Simulation summary

Task: estimate the r2SCAN meta-GGA result for PdPtZn intermetallic (Pm, no. 6).
Answer: formation energy -0.46 eV/atom